Formula	Space group	System	Method	Remark	Result	measured
MoSi2-type Ni2Ta	-	uniaxial strain ∥ [110]: +2%	EAM (force field)	doubtful: it relaxed to a cell whose proportions differ from the given one's by over 8%	strain energy 2.508 meV atom⁻¹; tension-positive uniaxial stress 3.280 GPa	-
rock-salt zirconium mononitride	-	uniaxial strain ∥ [110]: +1%	DFT (PBEsol)	-	density 7.379 g/cm³; average nearest-neighbor distance 2.274 angstrom; distance from nitrogen to the closest atom in its first coordination shell 2.274 angstrom; maximum distance from N to its first-shell neighbors 2.282 angstrom; mean ε_trans -0.296 %	unstrained ZrN (B1, Fm-3m): density 7.3 g/cm³ (X-ray)
Fe2CrSi	Fm-3m	-	DFT (PBE)	-	density 7.29 g/cm³; energy above the convex hull of competing phases 64 meV atom⁻¹; cohesive energy of the solid 4.89 eV/atom; Fermi-level density of states 0.87 per eV per atom	-
artroeite (PbAlO2H2F3)	-	-	r²SCAN+rVV10	-	depth of the hole polaron level 2.58 eV; energy gain upon hole self-trapping 0.78 eV; hole polaron hopping barrier 0.30 eV	-
LiBeSO4F	No. 11	-	HSE06 hybrid DFT	-	magnetization M 0.00 Bohr magnetons per atom	-
Cd3Ni3Mg14Sm4	No. 6	-	r2SCAN meta-GGA	4f moments left out	magnetization M 0.00 Bohr magnetons per atom	-
CuSrSeF	No. 129	-	r2SCAN meta-GGA	-	magnetization M 0.00 Bohr magnetons per atom	-
hcp rhenium	No. 194	-	DFT (PBE)	-	average DOS within approximately ±0.2 eV of the Fermi level 0.809 states/eV per atom; mean Fermi velocity ⟨vF⟩ 4.966 10⁵ m/s	-